First-principles data

formula & symmetry & theory & result \\
\hline
intermetallic CaCuAg & Imma, #74 & MACE-MPA-0 (machine-learned potential) & cell volume (Z = 4) 244.1 Å³ \\
gold niobium telluride (Au3NbTe4) & P-42m, #111 & r2SCAN & cell volume V (Z = 1) 230.8 Å³; volume per atom 28.85 Å³ \\
Ta3Co2Ga6 & Pmmn & PBE & volume of the unit cell (22 atoms) 328.5 Å³; volume per atom 14.93 Å³ \\
niobium manganese silicide (Nb2MnSi6) & C222, #21 & PBE & unit cell volume 248.9 Å³; number of formula units Z 2 \\
Zn5S2Se3 & I-4m2, #119 & Stillinger-Weber (force field) & unit cell volume 434.5 Å³; number of formula units Z 2; volume per atom 21.72 Å³ \\
Sb6AlP4As3 & R3m & PBEsol & unit cell volume (hexagonal axes, 42 atoms) 1265 Å³ \\
titanium silicide (Ti3Si) & I4/mmm, #139 & r2SCAN & unit cell volume 125.0 Å³; number of atoms in the cell 8 \\
magnesium vanadium nitride (Mg2VN3) & Cc, #9 & r2SCAN & unit cell volume 238.3 Å³; number of atoms in the cell 24; volume per atom 9.930 Å³ \\
potassium lithium gold phosphide (KLi2Au3P2) & R-3m, #166 & PBEsol & unit cell volume (hexagonal axes, 24 atoms) 493.0 Å³ \\
AgAl4Si & P4/mmm & SCAN+rVV10 & unit-cell volume 107.3 Å³; number of formula units Z 1 \\
LiBaP & P63/mmc & LDA & cell volume V (6 atoms) 145.1 Å³ \\
Mo2TiS3Se3 & R3, #146 & LDA & unit cell volume (hexagonal axes, 27 atoms) 482.6 Å³ \\